Formula, Symmetry, Functional, Remark, ΔH_f [eV/atom]
trigonal Ti₅TaAl₂C₄, "P3m1, No. 156", SevenNet-l3i5 (machine-learned potential), -, -0.8
tetragonal RaCo₂CmO₅, "P4/mmm, No. 123", r2SCAN+U, -, -2.2
monoclinic ZnAs₂F₈, "C2/c, No. 15", r2SCAN+rVV10, -, -2.3
Y6NiCu2, Immm, r2SCAN, -, -0.1
Sr4TaSbN2O6, Amm2, LDA, doubtful: it includes the strain energy of another functional's geometry, -2.5
tetragonal TlAg₂CuF₈, "I4̄, No. 82", r2SCAN, -, -1.6
hexagonal CsNbCl₃, "P6₃/mmc, No. 194", PBEsol, -, -1.5
tetragonal PrNi₂Sb₂, "P4/nmm, No. 129", r2SCAN, -, -0.7
Sr2NiSi3, Pmm2, r2SCAN, -, -0.5
monoclinic LaCeRu₂Sn₂, "Cm, No. 8", r2SCAN, -, -0.7
cubic TlRbHgTe, "F4̄3m, No. 216", SevenNet-0+D3(BJ) (machine-learned potential), -, -0.5
monoclinic OsBr₆Cl, "C2/c, No. 15", r2SCAN+rVV10, -, -0.1
trigonal ordered Sc₀.₁Al₀.₉N, "P3m1, No. 156", r2SCAN, -, -1.6
orthorhombic Ba₅SrIn₆, "Immm, No. 71", r2SCAN, -, -0.5
hexagonal Sr₂CoCuP₂, "P6̄m2, No. 187", r2SCAN, -, -0.8
tetragonal LaYV₂O₈, "I4̄m2, No. 119", r2SCAN, -, -3.3
hexagonal Cr₂ZnN, "P6₃/mmc, No. 194", r2SCAN, -, -0.4
rhombohedral SrCu₄P₂, "R3̄m, No. 166", HSE06, -, -0.5
triclinic K₂ZnPu₃O₁₂, "P1̄, No. 2", r2SCAN, -, -2.3
monoclinic TiPt₆Cu₃, "P2₁/m, No. 11", r2SCAN, -, -0.4
tetragonal Pd₂CuAl, "P4/mmm, No. 123", r2SCAN, -, -0.6
monoclinic Sr₂AgSbO₆, "P2₁/c, No. 14", r2SCAN, -, -1.9
trigonal Mg₅O₄(OH)₂, "P3̄m1, No. 164", r2SCAN+rVV10, -, -2.6
cubic Ba₃Ru₄Ga₄, "I4̄3m, No. 217", AM05, -, -0.2
rhombohedral Ta₂GaC, "R3̄m, No. 166", HSE06, -, -0.5
orthorhombic Cu₅Si₃, "Cmcm, No. 63", r2SCAN, -, 0.1
α-NaTiO(PO₄), -, r2SCAN, -, -2.8
Mg2Ti(CN2)N2, P63/mmc, r2SCAN+rVV10, -, -1.2
tetragonal Ti₃SiO₈, "I4̄2m, No. 121", r2SCAN, -, -3.1
TaGeSb, P4/nmm, r2SCAN, -, -0.2
tetragonal Sc₃Pd₂Ag, "P4/mmm, No. 123", MACE-MPA-0 (machine-learned potential), -, -0.7
orthorhombic Ca₂Co(CN)₂, "Ibam, No. 72", r2SCAN, -, -0.7